Simulation summary

Crystal, Space group, Theory, Result
Sr2Ge3Al, P-6m2, HISS, unit cell volume 151.5 Å³; number of atoms in the cell 6; volume per atom 25.24 Å³
cobalt titanium silicide Co2TiSi2, I4/mmm, DFT (r2SCAN), unit cell volume (Z = 2) 125.6 Å³
scandium copper zinc phosphide ScCuZnP2, P3m1, DFT (r2SCAN), volume of the unit cell 81.20 Å³; number of formula units Z 1
NaCl-type barium oxide, -, DFT (r2SCAN), cell volume (8 atoms) 170.4 Å³
Ac2HfN2Se2, I4/mmm, DFT (r2SCAN), unit cell volume 299.4 Å³; number of formula units Z 2
oP10-chromium tetraboride, -, PET-OMat-S (machine-learned potential), conventional cell volume (10 atoms) 73.78 Å³
V-Cu-Au compound VCu2Au8, C2/m, DFT (r2SCAN), cell volume V 360.8 Å³; number of atoms in the cell 22
strontium zinc tungstate (Sr2ZnWO6), I4/m, hybrid DFT (HSE06), volume of the conventional unit cell 249.8 Å³; number of atoms in the cell 20
Lu2CuPS2, R3m, DFT (r2SCAN), "conventional cell volume (hexagonal axes, 18 atoms) 359.6 Å³"
BaB4S7, Pmn21, r²SCAN+rVV10, cell volume V (Z = 2) 396.0 Å³
L10 ZnPt, P4/mmm, r²SCAN+SOC, volume of the conventional unit cell (Z = 1) 28.25 Å³
HfTi3O8, P2/c, r²SCAN+rVV10, unit-cell volume (24 atoms) 248.6 Å³
CoVFeSi2, Pbcm, DFT (PBE), unit cell volume 236.6 Å³; number of atoms in the cell 20; volume per atom 11.83 Å³
InAlPAs, R3m, DFT (PBE), cell volume (hexagonal axes) 298.7 Å³; number of atoms in the cell 12
lithium sodium bismuth telluride LiNaBi2Te4, P2/m, DFT (PBEsol), unit cell volume 242.9 Å³; number of atoms in the cell 8
RbCuS, P63/mmc, HSE03, cell volume V 143.0 Å³; number of atoms in the cell 6
BaCuBi, P63/mmc, DFT (PBEsol), unit cell volume 177.8 Å³; number of atoms in the cell 6
Li2O, Fm-3m, "r²SCAN, at 300 K with vibrations", unit-cell volume (Z = 4) 98.88 Å³; volume per atom 8.240 Å³
MgZrN2, R-3m, BLYP, unit-cell volume (hexagonal axes) 142.9 Å³; number of atoms in the cell 12
NaAgCdPbO4, I-4, hybrid DFT (HSE06), conventional cell volume (16 atoms) 270.4 Å³
lanthanum titanium niobium oxide LaTiNbO6, P312, DFT (r2SCAN), conventional cell volume (9 atoms) 121.6 Å³; volume per atom 13.51 Å³
Au-Cu-In compound Au2Cu3In, P-62m, PET-OMat-S (machine-learned potential), volume of the unit cell (Z = 1) 94.86 Å³; volume per atom 15.81 Å³
Lu2SiSe, R-3m, HSEsol+SOC, cell volume V (hexagonal axes) 270.5 Å³; number of formula units Z 3
MnFe2Al3, P4/mmm, SevenNet-l3i5 (machine-learned potential), volume of the conventional unit cell 71.98 Å³; number of formula units Z 1; volume per atom 12.00 Å³